rhombohedral ClOTm (R3̄m, no. 166) | vdW-DF-cx (remark: 4f moments left out) | total spin moment: 0.00 μB/formula unit
rhombohedral Rb₆MnI₈ (rubidium manganese iodide) (R3̄, no. 148) | r2SCAN+U+rVV10 | total magnetic moment: 5.00 μB per formula unit